DFT results

r²SCAN run on monoclinic Bi6In3CaSr2 [C2/m, no. 12] finished: B_0 = 38 GPa
r²SCAN run on MnCrVS4 [Cm] finished: B_0 = 76 GPa
r2SCAN+rVV10 run on rhombohedral stannic sulfide (SnS2) [R-3m, no. 166] finished: B_0 = 36 GPa [observed: SnS2 (berndtite, P-3m1): bulk modulus = 29 GPa (single crystal, isothermal, linear P-V fit to 5 GPa, static compression)]
r²SCAN run on monoclinic SnGeTe2 [P2/m, no. 10] finished: B_0 = 19 GPa
r2SCAN+rVV10 run on trigonal GaZn2SbN4 [P-3m1, no. 164] finished: B_0 = 189 GPa
r²SCAN run on hexagonal AlZr4C2Sb [P-6m2, no. 187] finished: B_0 = 134 GPa
r²SCAN run on orthorhombic Ir2TaYSb2 [Pmn2_1, no. 31] finished: B_0 = 144 GPa
r²SCAN run on trigonal V2TiN3 [P-3m1, no. 164] finished: B_0 = 273 GPa